Calculated properties

Formula	Space group	Case	Method	Remark	Result
Lu2AuO2	I4/mmm	-	HSE06	-	density of electronic states g(E) within roughly 0.2 eV on either side of the Fermi level 0.133 states/eV per atom
ZrTe₄Cl₆	#2	-	r2SCAN+rVV10	-	calculated min. direct gap 0.87 eV; calculated band-gap energy (incl. SOC) 0.91 eV
CrB-type PrNi	-	-	r2SCAN	-	C11 87.4 GPa; C12 49.2 GPa; C13 54.1 GPa; C22 64.8 GPa; C23 63.3 GPa; C33 91.2 GPa
Zr₂Ti₃Ge₄	#14	-	r2SCAN+D3(BJ)-ATM	-	density of electronic states g(E) within roughly 0.4 eV on either side of the Fermi level 0.586 states/eV per atom
BaSnN₂	#129	-	SevenNet-0 (machine-learned potential)	-	average volume per atom 18.5 A^3/atom
MnFeCo₂	#123	-	r2SCAN	-	bulk modulus B 190 GPa
Rb₂SCl₄	#139	-	r2SCAN+rVV10	-	nearest-neighbour bond length d(S–Cl) 2.37 angstrom; nearest-neighbour bond length d(Rb–Cl) 3.32 angstrom
Ti₈C₄O₃	#12	-	r2SCAN	-	product of resistivity and electron mean free path along the least favourable axis 23.6 ×10⁻¹⁶ Ω m²
ThCr2Si2-type SrCo2Si2	I4/mmm	dilute Nb solute	r2SCAN	it replaces Co	enthalpy of solution at saturation 2.22 eV; volume change of the host lattice 8.4 Å³ per solute atom
a-Sb₃₃S₆₇	-	-	r2SCAN+rVV10	a learned potential made the glass; this method failed its lab check; its conductivities tend to be low	κAF(600 K) 0.203 W m⁻¹ K⁻¹
ScVAsSe2	P21/m	-	r2SCAN+rVV10	-	max. atomic moment 1.18 μ_B; saturation magnetic polarisation Js 0.00 T; energy of the lowest non-ferromagnetic order relative to the ferromagnetic state -2 meV per magnetic atom
Mg₅ZnGa₆	#71	-	r2SCAN	-	shear modulus μ 24.1 GPa; elastic modulus (E) 63.3 GPa; transverse contraction ratio 0.32; mass per unit volume 4.66 g/cm3; B 56.8 GPa; elastic anisotropy index Aᵁ 0.42
Sc₄IrCu₂Ga	#166	-	r2SCAN	-	reflectance at 450 nm 41 %; reflectance at 550 nm 42 %; reflectance at 633 nm 45 %; reflectance at 650 nm 46 %
Ga₃Bi	#99	-	r2SCAN	-	interband ε2 at 3 eV 15; interband ε2 at 5 eV 3.1
K3Ta2S11	C2/c	-	r2SCAN+rVV10	-	average volume of potassium atoms by Bader partitioning 21.5 Å³; average volume of tantalum atoms by Bader partitioning 12.1 Å³; average volume of sulfur atoms by Bader partitioning 28.9 Å³
Cu₄AgAl₃	#51	-	r2SCAN	-	average volume of copper atoms by Bader partitioning 15.5 Å³; average volume of silver atoms by Bader partitioning 17.4 Å³; average volume of aluminum atoms by Bader partitioning 9.0 Å³